DFT results

Q: What does DFT-r2SCAN give for Sc$_{4}$Pt$_{3}$Ga in Im$\bar{3}$m?
A: The D$_{calc}$ is 9.68 g/cc, the energy relative to competing phases is 32 meV per atom, the E$_{coh}$ per atom is 5.65 eV atom⁻¹ and the N(E$_{F}$) is 0.48 per eV per atom.